Computed values

orthorhombic RhAsS (Pmn21, No. 31) by r²SCAN => electron effective mass along the c axis 0.39 m_e, electron effective mass along the b axis 0.47 m_e, electron effective mass m_e* along the a direction 0.57 m_e
Ac2NI2Cl (Ibam) by r2SCAN+rVV10 => electron effective mass m_e* along the a direction 0.40 m_e, electron effective mass along the c axis 0.44 m_e, electron effective mass along the b axis 0.84 m_e
Y3SbS6 (Cmc21) by r²SCAN => electron effective mass along the b axis 0.78 m_e, electron effective mass m_e* along the a direction 1.1 m_e, electron effective mass along the c axis 1.7 m_e
triclinic Li2CrSnF6 (P1, No. 1) by r2SCAN+U => electron effective mass m_e* at 22° from c 1.6 m_e, effective mass of electrons at an angle of 17° to the crystallographic b axis 3.9 m_e, electron effective mass at 22° from the normal to the bc plane 4.3 m_e
monoclinic Tl2UGeS4 (P2/m, No. 10) by r2SCAN+rVV10 => electron effective mass along the b axis 1.6 m_e, electron effective mass at 9° from c* 2.0 m_e, effective mass of electrons at an angle of 9° to the crystallographic a axis 8.5 m_e
triclinic C26H28Cl2CuN4O8 (P-1, No. 2) by r2SCAN+rVV10 => electron effective mass along the b axis 5.1 m_e
Sc2PuBr6 (C2/m) by r2SCAN+rVV10 => electron effective mass along the b axis 3.9 m_e
tetragonal CsSrHF2 (P4/mmm, No. 123) by r²SCAN => electron effective mass in the ab plane 0.50 m_e, electron effective mass along the c axis 4.4 m_e
CaWN3 (C2/m) by r²SCAN => electron effective mass along the b axis 0.61 m_e, electron effective mass at 8° from the normal to the bc plane 1.2 m_e, electron effective mass m_e* at 8° from c 8.4 m_e
rhombohedral NaCmPo2 (R-3m, No. 166) by r2SCAN+rVV10 => electron effective mass in the ab plane 0.48 m_e, electron effective mass along the c axis 1.1 m_e
TlInSnBr6 (P312) by r2SCAN+rVV10 => electron effective mass in the ab plane 0.83 m_e, electron effective mass along the c axis 0.70 m_e
Fr2AgF6 (I4/mmm) by r²SCAN => electron effective mass in the ab plane 23 m_e, electron effective mass along the c axis 12 m_e